formula & space group & case & functional & remark & result & expt. \\
\hline
SrScB12 & P4/mmm & - & DFT-r2SCAN & - & volume 10.0 Å³/atom & - \\
Bi$_{2}$(SO$_{4}$)$_{3}$ & P2$_{1}$/c, No. 14 & - & DFT-r2SCAN & - & energy above hull 20 meV/atom; cohesive energy 4.24 eV/atom; density 4.58 g/cm³; formation energy with spin-orbit coupling -1.381 eV/atom & Bi2(SO4)3 (phase not stated): density = 5.08 g/cm³, formation enthalpy = -2544.3 kJ/mol (298 K) \\
Mn$_{4}$Al$_{3}$Si & P4/mmm, No. 123 & - & PET-OMat-S (machine-learned potential) & - & volume 12.3 Å³/atom & - \\
OsGe$_{2}$ & C2/m, No. 12 & - & DFT-r2SCAN & - & colour CIELAB (L*) 74; colour CIELAB (a*) -1; colour CIELAB (b*) -2; colour CIELAB (C*) 2 & - \\
Sb$_{2}$S$_{3}$ & P$\bar{1}$, No. 2 & sulfur-site phosphorus (P$_\text{S}$), 2i, frac. coords. 0.28 0.43 0.61, growth conditions minimizing the defect's E$_{form}$ & r2SCAN+rVV10 with HSE06 band edges & - & formation energy with Fermi level in mid gap 1.24 eV & - \\
BaFeF$_{5}$ & P2$_{1}$/c, No. 14 & - & r2SCAN+U & - & elastic constant (C11) 101 GPa; elastic constant (C12) 32.6 GPa; elastic constant (C13) 44.5 GPa; elastic constant (C22) 99.1 GPa; elastic constant (C23) 29.4 GPa; elastic constant (C33) 91.7 GPa & - \\
ZrNb$_{2}$N & P4/nmm, No. 129 & - & DFT-r2SCAN & - & interband ε2 (3 eV) 11; interband ε2 (5 eV) 11 & - \\
Ti$_{2}$Ta$_{2}$C$_{3}$ & C2/m, No. 12 & - & DFT-r2SCAN & - & bulk modulus 233 GPa & - \\
La$_{3}$In$_{2}$ & Immm, No. 71 & under biaxial strain of -2.4% in the (010) plane & HSEsol+SOC & - & density of states within about 0.2 eV of the Fermi level 0.584 states/eV per atom; energy relative to the unstrained cell 9.542 meV/atom; mean in-plane stress, positive in tension -2.104 GPa & - \\
Cs$_{2}$SeCl$_{4}$Br$_{2}$ & I4/mmm, No. 139 & - & DSH & - & calculated band gap 3.91 eV & - \\
I4/mcm Fe2B(211) on F-43m AlP(110) & - & - & r2SCAN+rVV10 with HSE06 band edges & this method failed a lab check: a barrier's change between two metals on one substrate & electron barrier 0.507 eV; hole barrier 1.76 eV & - \\
BiMoF6 & R-3 & - & r2SCAN+U & has imaginary modes & most imaginary phonon frequency -26 cm-1; highest phonon frequency 576 cm-1; highest longitudinal phonon frequency at gamma 564 cm-1 & - \\
amorphous Ta66Nb18Zr11La5 oxide & - & - & r2SCAN+rVV10 & a learned potential made the glass & electronic dielectric constant 4.36; static dielectric constant 20.3 & - \\
non-crystalline Si$_{0.57}$Sc$_{0.23}$Al$_{0.11}$La$_{0.09}$O$_{1.066}$N$_{0.479}$ & - & - & DFT-r2SCAN & a learned potential made the glass & formation energy -2.569 eV/atom & - \\
C$_{6}$H$_{7}$NS & P$\bar{1}$, No. 2 & - & r2SCAN+rVV10 & - & energy above hull 179 meV/atom; cohesive energy 4.73 eV/atom; density 1.41 g/cm³ & - \\
Bi2Se2S & R-3m & - & r2SCAN+SOC & The undoped crystal's own electrons and holes change the coefficient by 10 μV/K or more up to 10¹⁸ per cm³ at 300 K, up to 10¹⁹ at 600 K and up to 10²⁰ at 900 K, and the second set's often at heavier doping and lower temperature too. Those values, of which some even have their sign reversed, hang on the gap, and on giving electrons and holes the same relaxation time. r2SCAN usually makes a gap too narrow. HSE06 gives these bands a gap of 0.13 eV & undoped Seebeck coefficient (a, 600 K) -67 μV/K; undoped Seebeck coefficient (c, 600 K) 73 μV/K; undoped Seebeck coefficient (c, 900 K) 165 μV/K & - \\